Q: What does r2SCAN+U give for Mn2CrTaO6 (space group R3) (T/K = 600)?
A: The frequency below which heat is carried in 100 nm grains (50%) is 69 cm-1 and the frequency below which heat is carried in 100 nm grains (90%) is 239 cm-1.

Task: estimate the r2SCAN result for half-Heusler FeZrTe (T/K = 300).
Answer: frequency below which heat is carried in 100 nm grains (50%) 122 cm-1 and frequency below which heat is carried in 100 nm grains (90%) 192 cm-1

Q: What does r2SCAN+rVV10 give for Ba2CaGa2P4 (space group C2/m) (at 600 K)?
A: The frequency below which heat is carried in 100 nm grains (50%) is 55 cm-1 and the frequency below which heat is carried in 100 nm grains (90%) is 156 cm-1.

Task: estimate the r2SCAN+U result for Ca(VO)2(PO4)2 (space group Fdd2) (T/K = 300).
Answer: frequency below which heat is carried in 100 nm grains (50%) 85 cm-1 and frequency below which heat is carried in 100 nm grains (90%) 362 cm-1

Task: estimate the r2SCAN+U result for NiV3O8 (space group P1) (at 600 K).
Answer: frequency below which heat is carried in 100 nm grains (50%) 79 cm-1 and frequency below which heat is carried in 100 nm grains (90%) 310 cm-1

Q: What does r2SCAN give for ZrFeRhAl (space group F-43m) (T/K = 300)?
A: The frequency below which heat is carried in 100 nm grains (50%) is 121 cm-1 and the frequency below which heat is carried in 100 nm grains (90%) is 225 cm-1.

Q: What does r2SCAN give for Ca3Cu2O5 (space group Immm) (at 300 K)?
A: The frequency below which heat is carried in 100 nm grains (50%) is 137 cm-1 and the frequency below which heat is carried in 100 nm grains (90%) is 287 cm-1.

Q: What does r2SCAN give for Mg4V2O9 (space group P-3c1) (T/K = 600)?
A: The frequency below which heat is carried in 100 nm grains (50%) is 98 cm-1 and the frequency below which heat is carried in 100 nm grains (90%) is 285 cm-1.

Task: estimate the r2SCAN result for Zr2Pt2InSb (space group I-42d) (at 300 K).
Answer: frequency below which heat is carried in 100 nm grains (50%) 77 cm-1 and frequency below which heat is carried in 100 nm grains (90%) 150 cm-1

Q: What does r2SCAN give for Nd2O2(O2) (space group C2/m) (T/K = 600)?
A: The frequency below which heat is carried in 100 nm grains (50%) is 93 cm-1 and the frequency below which heat is carried in 100 nm grains (90%) is 199 cm-1.

Q: What does r2SCAN give for BaCaPb (space group Pnma) (T/K = 600)?
A: The frequency below which heat is carried in 100 nm grains (50%) is 36 cm-1 and the frequency below which heat is carried in 100 nm grains (90%) is 57 cm-1.

Task: estimate the r2SCAN result for Ba4In6O13 (space group Iba2) (T/K = 300).
Answer: frequency below which heat is carried in 100 nm grains (50%) 47 cm-1 and frequency below which heat is carried in 100 nm grains (90%) 427 cm-1

Task: estimate the r2SCAN+rVV10 result for CsCuS4 (space group P212121) (at 300 K).
Answer: frequency below which heat is carried in 100 nm grains (50%) 36 cm-1 and frequency below which heat is carried in 100 nm grains (90%) 94 cm-1

Task: estimate the r2SCAN result for BaLa2PdO5 (space group P4/mbm) (at 300 K).
Answer: frequency below which heat is carried in 100 nm grains (50%) 99 cm-1 and frequency below which heat is carried in 100 nm grains (90%) 325 cm-1

Task: estimate the r2SCAN+rVV10 result for CrAsS3 (space group Pnma) (at 600 K).
Answer: frequency below which heat is carried in 100 nm grains (50%) 97 cm-1 and frequency below which heat is carried in 100 nm grains (90%) 173 cm-1

Task: estimate the r2SCAN+U result for betaI-Li2CoSiO4 (T/K = 300).
Answer: frequency below which heat is carried in 100 nm grains (50%) 87 cm-1 and frequency below which heat is carried in 100 nm grains (90%) 174 cm-1

Q: What does r2SCAN+U give for Ba2LaFeO6 (space group Fm-3m) (T/K = 600)?
A: The frequency below which heat is carried in 100 nm grains (50%) is 113 cm-1 and the frequency below which heat is carried in 100 nm grains (90%) is 388 cm-1.

Q: What does r2SCAN+U give for CoSO4·H2O (space group C2/c) (at 300 K)?
A: The frequency below which heat is carried in 100 nm grains (90%) is 219 cm-1.

Task: estimate the r2SCAN result for BaLu2O4 (space group Fd-3m) (T/K = 600).
Answer: frequency below which heat is carried in 100 nm grains (50%) 52 cm-1 and frequency below which heat is carried in 100 nm grains (90%) 141 cm-1

Task: estimate the r2SCAN+rVV10 result for Na3Y2ScSe6 (space group C2/m) (at 300 K).
Answer: frequency below which heat is carried in 100 nm grains (50%) 74 cm-1 and frequency below which heat is carried in 100 nm grains (90%) 146 cm-1

Task: estimate the r2SCAN result for CaPdIrO6 (space group P-31c) (at 600 K).
Answer: frequency below which heat is carried in 100 nm grains (50%) 90 cm-1 and frequency below which heat is carried in 100 nm grains (90%) 174 cm-1

Q: What does r2SCAN give for YAgTe2O8 (space group I-4) (T/K = 300)?
A: The frequency below which heat is carried in 100 nm grains (50%) is 59 cm-1 and the frequency below which heat is carried in 100 nm grains (90%) is 240 cm-1.

Q: What does r2SCAN give for TiCoRuAl (space group F-43m) (T/K = 300)?
A: The frequency below which heat is carried in 100 nm grains (50%) is 160 cm-1 and the frequency below which heat is carried in 100 nm grains (90%) is 279 cm-1.

Task: estimate the r2SCAN+U result for ZnMnO(PO4) (space group C2/c) (T/K = 300).
Answer: frequency below which heat is carried in 100 nm grains (50%) 138 cm-1 and frequency below which heat is carried in 100 nm grains (90%) 612 cm-1

Q: What does r2SCAN+U give for Sr2FeScO5 (space group Cmc21) (T/K = 600)?
A: The frequency below which heat is carried in 100 nm grains (50%) is 82 cm-1 and the frequency below which heat is carried in 100 nm grains (90%) is 289 cm-1.